DFT results

Calculations on BiAl(BO3)2 (C2) with r2SCAN meta-GGA yield a bulk elastic modulus of 29 GPa. Calculations on intermetallic MgPd9Sn2 (P4/mmm, No. 123) with r2SCAN meta-GGA yield a bulk elastic modulus of 158 GPa. Calculations on ScZrN2 (R-3m) with r2SCAN meta-GGA yield a bulk elastic modulus of 237 GPa. Calculations on Ni9Pt4SiTe25 (P3, No. 143) with r2SCAN meta-GGA yield a bulk elastic modulus of 42 GPa.